DFT results

- FeNb3 [No. 11]: r2SCAN meta-GGA field gradient Vzz (Fe) 4.34 ×10²¹ V/m², field gradient's asymmetry (Fe) 0.09
- La2O4Zn [No. 12]: r2SCAN meta-GGA electron effective mass 0.59 m_e
- hafnium zirconium lanthanum oxide glass (Hf0.62Zr0.33La0.05O1.975): r2SCAN+rVV10 (remark: a learned potential made the glass) harmonic heat capacity (500 K) 0.371 J/(g K), harmonic heat capacity (600 K) 0.383 J/(g K)
- LaNiSi2 [No. 65]: r2SCAN meta-GGA formation energy -0.76 eV/atom
- C2/m BiSe2(10-1) on P4/nbm BaAl2Te4(100): r2SCAN+rVV10 with HSE06 band edges valence offset (film less substrate) 0.0782 eV, conduction offset (film less substrate) -0.989 eV
- As2BaGe2 [No. 105], CB electrons: HSE06 + SOC highest power factor over relaxation time (with a coefficient of at least 100 microvolt per K, 300 K) 10 ×10¹⁰ W/(m K² s)
- P7Pd9Zr5 [No. 38]: r2SCAN meta-GGA (remark: metallic, and in good metals electrons carry most of the heat) bulk over shear modulus 2.91, longitudinal sound speed 5.29 km/s, transverse sound speed 2.57 km/s, mean sound speed 2.89 km/s, Debye temperature 343 K, minimum lattice thermal conductivity 0.92 W/(m K)
- SrNi2Ga2, (101) film, about 12 Å thick (on the ordered crystal's own axes): HSE06 hybrid DFT density of states within about 0.2 eV of the Fermi level 0.413 states/eV per atom
- K3MnO3 [No. 14]: r2SCAN+U shifted to the HSE06 gap refractive index at long wavelengths 1.75, electronic permittivity 3.06, refractive index at 589 nm 1.80, birefringence at long wavelengths 0.144, birefringence at 589 nm 0.175, Abbe number 18
- C9H8Br2O3 [No. 4]: r2SCAN+rVV10 formation energy -0.18 eV/atom
- O3-type NaS2Ti, (0001) surface, terminated by half a layer of Na over S: r2SCAN meta-GGA outer atoms move out from slab middle (Na) -0.33 Å
- CsHoTe3Zn [No. 63]: r2SCAN+rVV10 band centre from the valence band top (filled shells, Te 5s) -10.66 eV, electrons per atom (filled shells, Te 5p) 4.9, band centre from the valence band top (filled shells, Te 5p) -1.97 eV
- O6PbSnTi2 [No. 160]: r2SCAN meta-GGA density 6.82 g/cm³, energy above competing phases 70 meV/atom, cohesive energy 5.72 eV/atom
- BaFe2O5Y [No. 123]: r2SCAN+U percent change of axes for 1 percent of volume (a) 0.23, percent change of axes for 1 percent of volume (c) 0.54
- Cu2GdO4 [No. 15], (110) surface, terminated by half a layer of Cu over GdO: r2SCAN meta-GGA tensile surface stress averaged over directions 0.4 N/m
- BaHf2O6Sr [No. 121], CB electrons: HSE06 + SOC highest power factor over relaxation time (with a coefficient of at least 100 microvolt per K, 300 K) 7.1 ×10¹⁰ W/(m K² s), highest power factor over relaxation time (with a coefficient of at least 100 microvolt per K, 600 K) 26 ×10¹⁰ W/(m K² s)
- BaIPb [No. 166], +2% [11-20] uniaxial strain: MACE-MPA-0+D3(BJ) (machine-learned potential) lowest optical phonon at the zone centre (negative if imaginary) 35.49 cm⁻¹
- AuC2InTi4 [No. 187]: r2SCAN meta-GGA elastic constant (C11) 287 GPa, elastic constant (C12) 89.4 GPa, elastic constant (C13) 83.4 GPa, elastic constant (C33) 280 GPa, elastic constant (C44) 61.3 GPa
- Hf2Ni2Sn [No. 127]: r2SCAN meta-GGA volume 16.7 Å³/atom
- O3PbZr [No. 167], +1.5% [1-100]/[0001] shear strain: HSE06 hybrid DFT theoretical smallest direct gap 3.639 eV, median energy of the optical transitions 7.737 eV, energy relative to the unstrained cell -0.098 meV/atom, shear stress 0.498 GPa
- Fe4MgZr [No. 216]: r2SCAN meta-GGA colour CIELAB (L*) 80, colour CIELAB (a*) -1, colour CIELAB (b*) 8, colour CIELAB (C*) 8
- Au4CaYZn2 [No. 123]: r2SCAN meta-GGA states at the Fermi level per eV per atom of its element (Ca 3d) 0.42, states at the Fermi level per eV per atom of its element (Y 4d) 0.85, states at the Fermi level per eV per atom of its element (Au 5d) 0.056, states at the Fermi level per eV per atom of its element (Zn 3d) 0.004
- Li2PbGeS4 [I-42m], +2.4% uniaxial strain along [001]: DFT-LDA theoretical smallest direct gap 2.162 eV
- CCl3F3Si [No. 12]: HSE06+BSE binding energy of the lowest direct exciton 3.140 eV, energy of the lowest bright exciton 5.200 eV, refractive index at 589 nm with excitons 1.597